## monoclinic NpFr2O2Br4 (P21/c, No. 14)
r2SCAN+U results
magnitude of the spin contribution to the neptunium magnetic moment in the presence of SOC: 0.77 Bohr magnetons

## monoclinic Pu2CeI6 (C2/m, No. 12)
r2SCAN+rVV10 results
magnitude of the spin contribution to the cerium magnetic moment in the presence of SOC: 1.41 Bohr magnetons
magnitude of the spin contribution to the plutonium magnetic moment in the presence of SOC: 5.26 Bohr magnetons
net spin moment μS from a spin-orbit calculation: 13.71 μB per formula unit

## tetragonal Ga2Th3 (P4/mbm, No. 127)
r2SCAN results
magnitude of the spin contribution to the thorium magnetic moment in the presence of SOC: 0.15 Bohr magnetons
net spin moment μS from a spin-orbit calculation: 1.11 μB per formula unit

## YbCo5P3 (Pnma)
r2SCAN results
magnitude of the spin contribution to the ytterbium magnetic moment in the presence of SOC: 0.19 Bohr magnetons
net spin moment μS from a spin-orbit calculation: 2.58 μB per formula unit

## trigonal Mn2PbK3F9 (P-3m1, No. 164)
r2SCAN+U results
magnitude of the spin contribution to the manganese magnetic moment in the presence of SOC: 4.20 Bohr magnetons

## monoclinic Au2CuF12 (C2/c, No. 15)
r2SCAN results
magnitude of the spin contribution to the copper magnetic moment in the presence of SOC: 0.78 Bohr magnetons
net spin moment μS from a spin-orbit calculation: 1.00 μB per formula unit

## Bi2NiO6 (P42/mnm)
r2SCAN results
magnitude of the spin contribution to the nickel magnetic moment in the presence of SOC: 1.58 Bohr magnetons

## monoclinic Np2CdCs2Se6 (C2/m, No. 12)
r2SCAN+rVV10 results
magnitude of the spin contribution to the neptunium magnetic moment in the presence of SOC: 2.83 Bohr magnetons

## La5Co2Pt (I4/mcm)
r2SCAN results
magnitude of the spin contribution to the cobalt magnetic moment in the presence of SOC: 0.61 Bohr magnetons

## VTe2 (P-6m2)
r2SCAN+rVV10 results
magnitude of the spin contribution to the vanadium magnetic moment in the presence of SOC: 1.27 Bohr magnetons

## tetragonal AuNi4 (I4/m, No. 87)
r2SCAN results
magnitude of the spin contribution to the nickel magnetic moment in the presence of SOC: 0.77 Bohr magnetons
net spin moment μS from a spin-orbit calculation: 2.87 μB per formula unit

## monoclinic UPd2Na2S4 (C2/m, No. 12)
r2SCAN results
magnitude of the spin contribution to the uranium magnetic moment in the presence of SOC: 1.20 Bohr magnetons

## monoclinic PtCu2F6 (C2/c, No. 15)
r2SCAN+rVV10 results
magnitude of the spin contribution to the copper magnetic moment in the presence of SOC: 0.62 Bohr magnetons
net spin moment μS from a spin-orbit calculation: 0.00 μB per formula unit

## trigonal Os2BiK3O9 (P-3m1, No. 164)
r2SCAN results
magnitude of the spin contribution to the osmium magnetic moment in the presence of SOC: 0.36 Bohr magnetons

## Ce2SnO2 (I4/mmm)
r2SCAN results
magnitude of the spin contribution to the cerium magnetic moment in the presence of SOC: 0.71 Bohr magnetons

## monoclinic WInO4 (P21/c, No. 14)
r2SCAN+U results
magnitude of the spin contribution to the tungsten magnetic moment in the presence of SOC: 0.46 Bohr magnetons

## tetragonal SnRuMnTi (I-4m2, No. 119)
r2SCAN results
magnitude of the spin contribution to the manganese magnetic moment in the presence of SOC: 3.70 Bohr magnetons

## monoclinic UBa3Li2O6 (C2/m, No. 12)
r2SCAN+U results
magnitude of the spin contribution to the uranium magnetic moment in the presence of SOC: 0.84 Bohr magnetons

## monoclinic CuPbRbCl5 (C2/c, No. 15)
r2SCAN+U+rVV10 results
magnitude of the spin contribution to the copper magnetic moment in the presence of SOC: 0.58 Bohr magnetons

## tetragonal Ir2Rh5Co (I4/mmm, No. 139)
r2SCAN results
magnitude of the spin contribution to the cobalt magnetic moment in the presence of SOC: 2.18 Bohr magnetons

## trigonal MnCd2I6 (P-31m, No. 162)
r2SCAN+U+rVV10 results
magnitude of the spin contribution to the manganese magnetic moment in the presence of SOC: 4.63 Bohr magnetons

## cubic Fr2AgCmBr6 (Fm-3m, No. 225)
r2SCAN+rVV10 results
magnitude of the Cm spin magnetic moment with spin-orbit coupling: 6.55 Bohr magnetons

## tetragonal Au3Pd4Fe (P4/mmm, No. 123)
r2SCAN results
magnitude of the spin contribution to the iron magnetic moment in the presence of SOC: 3.58 Bohr magnetons
magnitude of the spin contribution to the palladium magnetic moment in the presence of SOC: 0.18 Bohr magnetons
net spin moment μS from a spin-orbit calculation: 4.20 μB per formula unit

## cubic PuAgFr2Br6 (Fm-3m, No. 225)
r2SCAN+U results
magnitude of the spin contribution to the plutonium magnetic moment in the presence of SOC: 4.63 Bohr magnetons
net spin moment μS from a spin-orbit calculation: 4.85 μB per formula unit

## TlCuHgCl5 (C2/c)
r2SCAN+U+rVV10 results
magnitude of the spin contribution to the copper magnetic moment in the presence of SOC: 0.58 Bohr magnetons

## monoclinic UY2Li2Se6 (C2/m, No. 12)
r2SCAN+rVV10 results
magnitude of the spin contribution to the uranium magnetic moment in the presence of SOC: 1.85 Bohr magnetons

## Ce2PI2 (P-3m1)
r2SCAN+rVV10 results
magnitude of the spin contribution to the cerium magnetic moment in the presence of SOC: 1.01 Bohr magnetons
net spin moment μS from a spin-orbit calculation: 2.20 μB per formula unit

## Ta4Cr2C3P3 (C2/c)
r2SCAN results
magnitude of the spin contribution to the chromium magnetic moment in the presence of SOC: 2.20 Bohr magnetons
net spin moment μS from a spin-orbit calculation: 4.48 μB per formula unit

## Ra2LaPtO6 (Fm-3m)
r2SCAN results
magnitude of the spin contribution to the platinum magnetic moment in the presence of SOC: 0.20 Bohr magnetons
net spin moment μS from a spin-orbit calculation: 0.56 μB per formula unit

## orthorhombic IrFeB (Fdd2, No. 43)
r2SCAN results
magnitude of the spin contribution to the iron magnetic moment in the presence of SOC: 2.89 Bohr magnetons
net spin moment μS from a spin-orbit calculation: 2.89 μB per formula unit

## monoclinic FeTl2Cl2F2 (C2/m, No. 12)
r2SCAN+U+rVV10 results
magnitude of the spin contribution to the iron magnetic moment in the presence of SOC: 3.36 Bohr magnetons

## tetragonal BiMnCs (P4/nmm, No. 129)
r2SCAN+rVV10 results
magnitude of the spin contribution to the manganese magnetic moment in the presence of SOC: 4.38 Bohr magnetons